DFT results

Calculations on MgZn3Zr4Bi4 (I4mm) with PET-OMAD-S (machine-learned potential) yield a conventional cell volume of 542.3 Å³ and a number of formula units Z of 2.
With SevenNet-0 (machine-learned potential), we obtain for NaGaO2 (R-3m) a conventional cell volume (hexagonal axes, Z = 3) of 152.9 Å³.
With r2SCAN, we obtain for La4CNCl2 (P2/m, No. 10) a conventional cell volume of 182.4 Å³ and a number of formula units Z of 1.
Calculations on Ca6SO2Cl6 (P-31m, No. 162) with PBEsol+D3 yield a conventional cell volume of 320.7 Å³ and a number of formula units Z of 1.
Calculations on copper molybdenum oxide (CuMoO4) (P4/nbm, No. 125) with PET-OMat-S (machine-learned potential) yield a conventional cell volume of 131.2 Å³ and a number of atoms in the cell of 12.
Calculations on Fe13Ge3 (Pm-3m) with PBEsol yield a conventional cell volume of 178.2 Å³ and a number of formula units Z of 1.
Calculations on Bi20Ag9CrNa10Cs40 (P-1, No. 2) with r2SCAN yield a conventional cell volume of 3808 Å³ and a number of formula units Z of 1.
With r2SCAN, we obtain for intermetallic TiIrCo4 (F-43m, No. 216) (remark: doubtful) a conventional cell volume of 290.7 Å³ and a number of atoms in the cell of 24.
With PBEsol, we obtain for ordered AlTa0.5Nb0.5O4 (Cm, No. 8) a conventional cell volume of 282.3 Å³ and a number of atoms in the cell of 24.
With r2SCAN, we obtain for manganese cobalt silicide (MnCoSi4) (I41/acd, No. 142) a conventional cell volume (96 atoms) of 1187 Å³.
With r²SCAN+rVV10, we obtain for AuCl3 (P21/c) a conventional cell volume of 410.1 Å³, a number of atoms in the cell of 16 and a volume per atom of 25.63 Å³.
Calculations on intermetallic Ni2NbSn (Fm-3m, No. 225) with r²SCAN+rVV10 yield a conventional cell volume of 230.2 Å³ and a number of formula units Z of 4.
Calculations on La4CuZn (P4/mmm) with PBEsol yield a conventional cell volume (6 atoms) of 160.0 Å³ and a volume per atom of 26.67 Å³.
With PBEsol, we obtain for indium aluminum antimonide (In2AlSb3) (Imm2, No. 44) a conventional cell volume of 390.7 Å³ and a number of atoms in the cell of 12.
With HSE06, we obtain for copper telluride (Cu3Te2) (P-3m1, No. 164) a conventional cell volume of 99.38 Å³ and a number of formula units Z of 1.
Calculations on Mg2Pb3Se2Te3 (Immm, No. 71) with PET-MAD-S 1.6 (machine-learned potential) yield a conventional cell volume (20 atoms) of 590.6 Å³.
Calculations on TlNbB2O6 (Pna21) with r2SCAN yield a conventional cell volume of 548.0 Å³, a number of formula units Z of 4 and a volume per atom of 13.70 Å³.
With r²SCAN+rVV10, we obtain for C14H18F4I2N2S2 (P-1, No. 2) a conventional cell volume (42 atoms) of 446.9 Å³.
With SevenNet-l3i5 (machine-learned potential), we obtain for intermetallic MnCoPd3Pt3 (Pmm2, No. 25) a conventional cell volume (Z = 1) of 119.8 Å³.
Calculations on sodium silver arsenide (NaAgAs) (Imm2, No. 44) with r2SCAN yield a conventional cell volume (12 atoms) of 243.5 Å³.
Calculations on intermetallic RhZn5 (P-62m, No. 189) with r2SCAN yield a conventional cell volume (Z = 1) of 81.84 Å³.
Calculations on SnTlSbBr6 (P312, No. 149) with PBEsol yield a conventional cell volume (Z = 1) of 329.5 Å³.
Calculations on MnPd3O8 (P2/m) with r2SCAN yield a conventional cell volume of 121.7 Å³ and a number of atoms in the cell of 12.
Calculations on ordered MgZn0.5Cd0.5TiO4 (Imm2, No. 44) with HSE06 yield a conventional cell volume (28 atoms) of 314.5 Å³ and a volume per atom of 11.23 Å³.
Calculations on rubidium sodium zirconium bromide (RbNaZrBr6) (P-31c, No. 163) with r²SCAN+rVV10 yield a conventional cell volume (Z = 2) of 644.8 Å³.
Calculations on K2AuBr3Cl (Amm2) with PBEsol yield a conventional cell volume (14 atoms) of 448.1 Å³.
Calculations on niobium tungsten sulfide (NbWS4) (Cm, No. 8) with optB88-vdW yield a conventional cell volume (12 atoms) of 228.1 Å³.
Calculations on InYCO (R-3m, No. 166) with SCAN+rVV10 yield a conventional cell volume (hexagonal axes, Z = 6) of 372.9 Å³.
Calculations on titanium platinum nickel germanide (TiPtNi2Ge2) (P4mm, No. 99) with HSE06 yield a conventional cell volume of 82.36 Å³, a number of formula units Z of 1 and a volume per atom of 13.73 Å³.
Calculations on intermetallic La2Pd2Ag (Cmmm, No. 65) with PET-OMat-S (machine-learned potential) yield a conventional cell volume (10 atoms) of 250.1 Å³.
Calculations on K4Rb8AsP3 (Imm2, No. 44) with SG4 yield a conventional cell volume of 1226 Å³ and a number of formula units Z of 2.
With PBEsol, we obtain for CuPt-ordered GaAlAs2 (R3m) a conventional cell volume (hexagonal axes) of 274.0 Å³ and a number of formula units Z of 3.